At the HSE06+D3 level, AgH4WNTe4 (#82) shows a cell volume V of 476.9 Å³ and a number of formula units Z of 2.
According to PBE, BeH2B2O5 (#4) has a cell volume V of 138.2 Å³, a number of formula units Z of 2 and a volume per atom of 6.910 Å³.
At the PET-OMat-S (machine-learned potential) level, ThMn2Si2 (I4/mmm) (remark: not the ground state) shows a cell volume V of 166.0 Å³ and a number of formula units Z of 2.
At the r2SCAN level, CdHfN2 (#156) shows a cell volume V (Z = 1) of 54.56 Å³.
At the r²SCAN+U level, PbV6O11 (C2/m) shows a cell volume V (Z = 4) of 774.0 Å³ and a volume per atom of 10.75 Å³.
At the MACE-MPA-0+D3(BJ) (machine-learned potential) level, CaSrSn2O6 (#38) shows a cell volume V (20 atoms) of 270.7 Å³.
At the r2SCAN level, Mg3SSe2 (#156) shows a cell volume V of 299.3 Å³, a number of atoms in the cell of 12 and a volume per atom of 24.94 Å³.
At the r2SCAN level, SrNi2Ga5 (#71) shows a cell volume V (Z = 2) of 274.3 Å³.